Br$_2$Hg$_3$Se$_2$ (space group C2/m)
functional: vdW-DF-cx
unit cell volume: 1606 Å³
number of formula units Z: 8